First-principles data

Calculations on rhombohedral Sb2Te3 (space group R-3m) with r2SCAN+D4 yield an energy cost of exfoliation per unit area (ΔE_exf) of 16.5 meV Å⁻².